Task: estimate the r²SCAN result for PrRu2B2 (space group Fddd).
Answer: second-order elastic constant C44 44.7 GPa, second-order elastic constant C55 57.0 GPa and second-order elastic constant C66 85.2 GPa